Calculated properties

At the GGA-PBEsol level, Pd4Al5Si3 in P-43m shows a crystallographic density D<sub>x</sub> of 5.49 g/cc and an electronic density of states at the Fermi level N(E<sub>F</sub>) of 0.34 per eV per atom.

Experimentally, GeSe2 (amorphous) has a density of 4.16 g/cm³ (293 K). According to r2SCAN+D4, germanium(IV) selenide in P4<sub>2</sub>/nmc, No. 137 has a crystallographic density D<sub>x</sub> of 4.94 g/cc and a decomposition energy (negative if stable) of 33 meV/atom.

At the r²SCAN level, rubidium metatitanate in Cmcm, No. 63 shows a crystallographic density D<sub>x</sub> of 3.52 g/cc, a decomposition energy (negative if stable) of 25 meV/atom and an E<sub>coh</sub> of 5.05 eV atom⁻¹.

According to r²SCAN, Mn4Ni3Cu3Si2 in Amm2 has a crystallographic density D<sub>x</sub> of 7.22 g/cc, a decomposition energy (negative if stable) of 3 meV/atom, an E<sub>coh</sub> of 4.32 eV atom⁻¹ and an electronic density of states at the Fermi level N(E<sub>F</sub>) of 0.29 per eV per atom.

According to r²SCAN, LiLa2IrO6 in P21/c has a crystallographic density D<sub>x</sub> of 7.72 g/cc, a decomposition energy (negative if stable) of -38 meV/atom and an E<sub>coh</sub> of 5.94 eV atom⁻¹.

At the r²SCAN level, GdRhIn in P-62m, No. 189 shows a crystallographic density D<sub>x</sub> of 9.67 g/cc, a decomposition energy (negative if stable) of 7 meV/atom, an E<sub>coh</sub> of 4.75 eV atom⁻¹ and an electronic density of states at the Fermi level N(E<sub>F</sub>) of 0.60 per eV per atom.

At the r²SCAN level, YRh<sub>2</sub>Sb in Fm-3m, No. 225 shows a crystallographic density D<sub>x</sub> of 9.55 g/cc, an E<sub>coh</sub> of 5.13 eV atom⁻¹ and an electronic density of states at the Fermi level N(E<sub>F</sub>) of 0.93 per eV per atom.

According to GGA-PBEsol, Ba<sub>2</sub>TeSe in P4/mmm, No. 123 has a crystallographic density D<sub>x</sub> of 5.167 g/cc, a mean distance to the closest neighbouring atom of 3.381 Å, an average distance from Se to its 6 nearest neighbors of 3.381 Å and an average distance from Te to its 6 nearest neighbors of 3.381 Å.

According to r²SCAN, LuAuAl in P-62m, No. 189 has a crystallographic density D<sub>x</sub> of 11.14 g/cc, a decomposition energy (negative if stable) of -81 meV/atom, an E<sub>coh</sub> of 4.61 eV atom⁻¹ and an electronic density of states at the Fermi level N(E<sub>F</sub>) of 0.47 per eV per atom.

According to GGA-PBE, Ag<sub>4</sub>CuAuIn<sub>2</sub> in Pmm2, No. 25 has a crystallographic density D<sub>x</sub> of 10.47 g/cc, a mean distance to the closest neighbouring atom of 2.894 Å, a cell parameter a of 4.744 Å, a lattice parameter b of 5.903 Å, a cell length c of 5.221 Å and a mean distance d<sub>avg</sub> of the 12 nearest atoms from the Au site of 2.972 Å.

At the r2SCAN+rVV10 level, Ba<sub>3</sub>Ca<sub>3</sub>InBi<sub>2</sub> in P-62m, No. 189 shows a crystallographic density D<sub>x</sub> of 5.13 g/cc, a decomposition energy (negative if stable) of -12 meV/atom, an E<sub>coh</sub> of 3.21 eV atom⁻¹ and an electronic density of states at the Fermi level N(E<sub>F</sub>) of 0.65 per eV per atom.

As measured, NaReO4 (I41/a) has a density of 5.24 g/cm³. According to GGA-PBE, sodium rhenate(VII) in P-43m, No. 215 has a crystallographic density D<sub>x</sub> of 4.30 g/cc, a decomposition energy (negative if stable) of 19 meV/atom and an E<sub>coh</sub> of 5.42 eV atom⁻¹.

According to r2SCAN+U, Ni<sub>2</sub>F<sub>5</sub> in C222<sub>1</sub>, No. 20 has a crystallographic density D<sub>x</sub> of 4.76 g/cc and a decomposition energy (negative if stable) of 27 meV/atom.

According to r²SCAN, CsMnVF6 in Imma has a crystallographic density D<sub>x</sub> of 3.94 g/cc, a decomposition energy (negative if stable) of -19 meV/atom and an E<sub>coh</sub> of 4.71 eV atom⁻¹.

At the r²SCAN level, Cr<sub>3</sub>GaB<sub>4</sub> in Pmmm, No. 47 shows a crystallographic density D<sub>x</sub> of 6.33 g/cc, a decomposition energy (negative if stable) of 62 meV/atom, an E<sub>coh</sub> of 5.04 eV atom⁻¹ and an electronic density of states at the Fermi level N(E<sub>F</sub>) of 0.20 per eV per atom.

According to vdW-DF-cx, matlockite-type CaIF in P4/nmm has a crystallographic density D<sub>x</sub> of 4.36 g/cc and a decomposition energy (negative if stable) of -18 meV/atom.

In the lab, unstrained NiS (millerite, R3m) shows a density of 5.5 g/cm³ (specific gravity). According to GGA-PBEsol, nickel sulphide in Fm-3m, No. 225 (ε<sub>biax</sub> = -0.5% in the (001) plane) has a crystallographic density D<sub>x</sub> of 6.015 g/cc, a mean distance to the closest neighbouring atom of 2.316 Å, a shortest bond length from Ni to its first coordination sphere of 2.316 Å, a longest Ni bond length in the first coordination shell of 2.335 Å and a strain perpendicular to the (001) plane of 0.288 %.

At the GGA-PBE level, GdOs<sub>2</sub>Si<sub>2</sub>B in P4/mmm, No. 123 shows a crystallographic density D<sub>x</sub> of 10.99 g/cc, a decomposition energy (negative if stable) of 118 meV/atom, an E<sub>coh</sub> of 6.49 eV atom⁻¹ and an electronic density of states at the Fermi level N(E<sub>F</sub>) of 0.40 per eV per atom.

According to r2SCAN+rVV10, Cl2O in I41/amd has a crystallographic density D<sub>x</sub> of 2.29 g/cc, a decomposition energy (negative if stable) of 290 meV/atom and an E<sub>coh</sub> of 1.69 eV atom⁻¹.

At the r²SCAN level, MoTc<sub>2</sub>Al<sub>2</sub>Ge<sub>4</sub> in I4mm, No. 107 shows a crystallographic density D<sub>x</sub> of 8.13 g/cc, a decomposition energy (negative if stable) of 35 meV/atom, an E<sub>coh</sub> of 4.86 eV atom⁻¹ and an electronic density of states at the Fermi level N(E<sub>F</sub>) of 0.08 per eV per atom.

According to r²SCAN, lithium orthothioborate in R3m, No. 160 has a crystallographic density D<sub>x</sub> of 1.70 g/cc.

According to r²SCAN, Ra<sub>2</sub>GeO<sub>4</sub> in Pnma, No. 62 has a crystallographic density D<sub>x</sub> of 7.71 g/cc, a decomposition energy (negative if stable) of -74 meV/atom and an E<sub>coh</sub> of 5.22 eV atom⁻¹.

According to r2SCAN+U, CoMnVO<sub>4</sub> in Cm, No. 8 has a crystallographic density D<sub>x</sub> of 5.03 g/cc, a decomposition energy (negative if stable) of 64 meV/atom and an electronic density of states at the Fermi level N(E<sub>F</sub>) of 0.04 per eV per atom.

Experiment gives AgI (iodyrite, P63mc) a density of 5.7 g/cm³ (calculated from X-ray cell). Experiment gives AgI (phase not stated) a cohesive energy of 453.23 kJ/mol, or 2.3487 eV per atom (298 K). According to r2SCAN+rVV10, AgI in Fm-3m has a crystallographic density D<sub>x</sub> of 6.97 g/cc and an E<sub>coh</sub> of 2.57 eV atom⁻¹.

According to r²SCAN, Sc<sub>4</sub>GaAs in I422, No. 97 has a crystallographic density D<sub>x</sub> of 4.27 g/cc, a decomposition energy (negative if stable) of 124 meV/atom, an E<sub>coh</sub> of 4.35 eV atom⁻¹ and an electronic density of states at the Fermi level N(E<sub>F</sub>) of 0.77 per eV per atom.

At the r²SCAN level, Ir2Ni2ReW in No. 11 shows a crystallographic density D<sub>x</sub> of 18.15 g/cc, an E<sub>coh</sub> of 6.68 eV atom⁻¹ and an electronic density of states at the Fermi level N(E<sub>F</sub>) of 0.623 per eV per atom.

Experiment gives Mo5SiB2 (I4/mcm) a density of 8.8 g/cm³ (T2, tetragonal D8). According to r2SCAN+rVV10, Mo5SiB2 in I4/mcm has a crystallographic density D<sub>x</sub> of 8.79 g/cc, a decomposition energy (negative if stable) of 4 meV/atom, an E<sub>coh</sub> of 6.36 eV atom⁻¹ and an electronic density of states at the Fermi level N(E<sub>F</sub>) of 0.57 per eV per atom.

According to r²SCAN, Nb<sub>4</sub>CoBe in C2, No. 5 has a crystallographic density D<sub>x</sub> of 8.03 g/cc, a decomposition energy (negative if stable) of 27 meV/atom, an E<sub>coh</sub> of 5.81 eV atom⁻¹ and an electronic density of states at the Fermi level N(E<sub>F</sub>) of 0.87 per eV per atom.

In experiments on TiO2 (P42/mnm), the density is 4.25 g/cm³ (rutile, synthetic) and the cohesive energy is 6.5805 eV per atom (rutile, 0 K). According to r2SCAN+rVV10, rutile titanium(IV) oxide has a crystallographic density D<sub>x</sub> of 4.28 g/cc, a decomposition energy (negative if stable) of 9 meV/atom and an E<sub>coh</sub> of 6.91 eV atom⁻¹.

At the r²SCAN level, Li<sub>2</sub>(BF<sub>4</sub>)(BH<sub>4</sub>) in I-42d, No. 122 shows a crystallographic density D<sub>x</sub> of 1.43 g/cc and an E<sub>coh</sub> of 4.12 eV atom⁻¹.

At the r2SCAN+U level, FeMoO5P in No. 91 shows a crystallographic density D<sub>x</sub> of 4.52 g/cc and a decomposition energy (negative if stable) of 8 meV/atom.

According to r²SCAN, ThCo<sub>2</sub>Sn<sub>2</sub> in I4/mmm, No. 139 has a crystallographic density D<sub>x</sub> of 9.68 g/cc, a decomposition energy (negative if stable) of 114 meV/atom, an E<sub>coh</sub> of 4.62 eV atom⁻¹ and an electronic density of states at the Fermi level N(E<sub>F</sub>) of 0.56 per eV per atom.